First-principles data

At the HSEsol level, Ba3Ga2Sb4 (space group Pnma) shows a volume of 33.7 Å³ per atom.
According to MACE-MPA-0 (machine-learned potential), Al3CuAu2Y3 (space group #189) has a volume of 20.7 Å³ per atom.